formula & symmetry & theory & average DOS within approximately ±0.2 eV of the Fermi level [states/eV per atom] & average Fermi velocity [10⁵ m/s] \\
\hline
HgAl2 & Fm-3m & GGA-PBEsol & 0.273 & 10.48 \\